Calculations on BiO6SbSr2 (space group C2/m) with r²SCAN yield an elastic constant C11 of 227 GPa, an elastic constant C12 of 66.1 GPa, an elastic constant C13 of 105 GPa, an elastic constant C22 of 212 GPa, an elastic constant C23 of 110 GPa and an elastic constant C33 of 222 GPa.